Simulation summary

[hybrid DFT (HSE06)] AlAsSSe3 (P1, triclinic), +1.6% axial strain in the [010] direction: longest As–X distance (X = first-shell neighbor) = 2.331 Å, average transverse strain = -0.293 %
[DFT (r2SCAN)] Ga6Ba2O11 (Pnnm, orthorhombic): VB1–VB2 splitting = 0.00 eV
[r²SCAN+D3(BJ)] vanadium disulfide (Pa-3, cubic): Voigt–Reuss–Hill shear modulus = 68.51 GPa, Hill Young's modulus EH = 166.6 GPa, highest spin moment of any atom = 2.504 μ_B, Hill-averaged Poisson ratio = 0.216, longitudinal wave velocity of the polycrystalline aggregate = 7.061 km s⁻¹, polycrystalline shear wave velocity = 4.250 km s⁻¹
[r²SCAN+rVV10] MnS6F2 (C2/m): formation energy per atom = -0.78 eV atom⁻¹
[r²SCAN-L] ReAlSn (P4/nmm): average volume per atom = 16.8 Å³ per atom
[DFT (r2SCAN)] W8Ta2Ti (C2/m, monoclinic): width of the photon-energy range with hyperbolic dispersion = 0.00 eV, average interband ε₂ between 800 and 2500 nm = 42
[DFT (r2SCAN)] IrAgTlF6 (C2, monoclinic): net spin moment = 0.11 μ_B/atom
[DFT (r2SCAN)] SnIrNiMg (F-43m, cubic): average QTAIM charge of Mg = 1.62 e, average QTAIM charge of Ni = -0.36 e, average QTAIM charge of Ir = -1.78 e, average QTAIM charge of Sn = 0.52 e
[DFT (r2SCAN)] AlTaO4 (C2/m): εs = 11.1
[DFT (r2SCAN)] In2Au6Ti (C2/m, monoclinic): computed bandgap = 0.00 eV
[DFT (r2SCAN)] Pa2PbF11 (Ibam, orthorhombic): average volume per atom = 18.9 Å³ per atom
[r²SCAN+rVV10 with HSE06 band edges] Pnma Ni2Si(100) on I4/mmm Ca2ZnN2(001) (remark: this method failed a lab check: a barrier's change between two metals on one substrate): n-type Schottky barrier height = 0.36 eV, p-type Schottky barrier height = 1.24 eV
[r²SCAN+rVV10 with HSE06 band edges] silicon diselenide (I-42d, tetragonal), silicon antisite on the selenium site, in the growth regime where the defect forms most readily: formation energy with the Fermi level at midgap = 2.38 eV
[hybrid DFT (HSE06)] Ba3TiO6 (I4/mcm, tetragonal): computed lowest direct bandgap = 4.63 eV, computed SOC-corrected band gap = 4.53 eV
[DFT (r2SCAN)] CuPtCaSr (F-43m, cubic): lowest zone-center optical phonon frequency (negative if imaginary) = 59.62 cm^-1
[hybrid DFT (HSE06)] zinc-blende ZnSe (F-43m), Zn on Se's site: ε(2+/1+) − Ev = 1.42 eV, Ec − ε(2+/1+) = 0.99 eV, ε(1+/0) − Ev = 1.71 eV, Ec − ε(1+/0) = 0.70 eV, ε(0/1-) − Ev = 2.33 eV, Ec − ε(0/1-) = 0.09 eV
[DFT (r2SCAN)] AgCaGe2O6 (C2/c, monoclinic): O 2p orbital occupancy per atom = 5.1, centre of gravity of the occupied O 2p states with respect to the top of the valence band = -2.64 eV
[r²SCAN+U] chromium metaphosphate (P21/c, monoclinic): net spin moment = 0.00 μ_B/atom
[GFN1-xTB (tight binding)] NiCo2TiSi5 (P3m1, trigonal): Voigt–Reuss–Hill shear modulus = 41.31 GPa, Hill Young's modulus EH = 109.3 GPa, elastic stiffness constant C11 = 180.0 GPa, elastic stiffness constant C12 = 71.29 GPa, elastic stiffness constant C13 = 63.29 GPa, elastic stiffness constant C33 = 169.5 GPa
[DFT (r2SCAN)] Ti4As3 (I-43d), neutral As-on-Ti antisite, 28-atom cell: mean outward displacement of first-shell atoms from the defect site = 0.016 Å, maximum displacement of a host atom from its unrelaxed position = 0.229 Å
[hybrid DFT (HSE06)] In2SiS3 (P-1, triclinic): electronic part of the relative permittivity (εel) = 7.63, index of refraction (n) = 2.76, n_max − n_min = 0.388, normal-incidence reflectance below the band gap = 0.219, electronic polarisability = 24.7 Å³ per formula unit
[r²SCAN+rVV10] F-43m CuCl(100) on F-43m GaP(100), fit 2 (remark: this method missed its lab check): valence band lineup (CuCl measured from GaP) = 0.99 eV, conduction band lineup (CuCl measured from GaP) = 0.11 eV
[DFT (r2SCAN)] CuTiGe2 (P4/nmm, tetragonal): ρλ along the worst axis = 17.6 ×10⁻¹⁶ Ω m²
[r²SCAN with HSE06 band edges] indium(III) sulfide (I41/amd, tetragonal), indium self-interstitial, in the growth regime where the defect forms most readily (remark: further charges may be stable): formation energy (charge +3, Fermi level at VBM) = -4.74 eV, formation energy (charge +2, Fermi level at VBM) = -3.02 eV, formation energy (charge +1, Fermi level at VBM) = -1.23 eV, formation energy (charge 0, Fermi level at VBM) = 0.62 eV